Li2AuTl [F-43m] was studied in r2SCAN, where its ρ_calc equals 9.66 g/cm³, its ΔE vs. competing phases equals 6 meV per atom, its E_coh equals 2.55 eV/atom and its Fermi-level density of states equals 0.30 per eV per atom.
VOF [P21/c] was studied in PBE, where its bulk modulus K equals 152 GPa.
Within an optimally tuned hybrid (PBE-based), Ba2CaWO6 [Fm-3m] is found to have a tuned short-range exact-exchange mixing parameter of 22.2 % and a spread of the Wannier function used for tuning of 1.44 Å².
IrTaTe [F-43m] was studied in r2SCAN, where its ρ_calc equals 13.30 g/cm³, its ΔE vs. competing phases equals 728 meV per atom, its E_coh equals 5.63 eV/atom and its Fermi-level density of states equals 1.12 per eV per atom.